r²SCAN+U predicts that RbFeSiO4 [I-4] has a unit-cell volume of 239.3 Å³ and a number of formula units Z of 2.

WC gives Ag2ZnGeS3Te [No. 8] a unit-cell volume (16 atoms) of 363.6 Å³.

DFT (LDA) predicts that Ge2SeTe [P4/mmm] has a unit-cell volume (4 atoms) of 93.29 Å³.

DFT (PBE) predicts that MgHg2ZnO4 [Pmmm] has a unit-cell volume of 103.7 Å³, a number of formula units Z of 1 and a volume per atom of 12.97 Å³.

DFT (PBEsol) predicts that LaAsO4 [No. 88] has a unit-cell volume of 315.1 Å³, a number of atoms in the cell of 24 and a volume per atom of 13.13 Å³.

GFN1-xTB (tight binding) predicts that CGeSi14 [No. 111] has a unit-cell volume (16 atoms) of 327.6 Å³.

RPBE predicts that Heusler Co2TiSn [Fm-3m] has a unit-cell volume (16 atoms) of 231.7 Å³.

DFT (PBEsol) predicts that Ir2Ni2SiGe3 [No. 6] has a unit-cell volume of 111.7 Å³ and a number of atoms in the cell of 8.

SevenNet-l3i5 (machine-learned potential) predicts that K2PbPBr [Cmmm] (remark: doubtful: it relaxed to a cell whose proportions differ from the given one's by over 8%) has a unit-cell volume of 363.6 Å³ and a number of atoms in the cell of 10.

r²SCAN+rVV10 gives Lu2Bi2In2S9 [No. 11] a unit-cell volume of 722.1 Å³, a number of atoms in the cell of 30 and a volume per atom of 24.07 Å³.

r²SCAN+rVV10 predicts that Sr2CaMgSn2 [No. 115] has a unit-cell volume of 195.7 Å³ and a number of formula units Z of 1.

DFT (r2SCAN) predicts that Pr2Mn3Cu9P7 [No. 174] has a unit-cell volume (21 atoms) of 307.0 Å³.

HSE06+D3 gives Cd2TeSe [No. 115] a unit-cell volume of 122.0 Å³, a number of formula units Z of 1 and a volume per atom of 30.50 Å³.

SevenNet-0 (machine-learned potential) predicts that YTiSi [No. 129] has a unit-cell volume (6 atoms) of 124.3 Å³.

r²SCAN+rVV10 gives RbV2PS10 [Pc] a unit-cell volume of 628.3 Å³, a number of formula units Z of 2 and a volume per atom of 22.44 Å³.

r²SCAN+U gives SrSmFeO4 [No. 39] a unit-cell volume of 369.6 Å³, a number of formula units Z of 4 and a volume per atom of 13.20 Å³.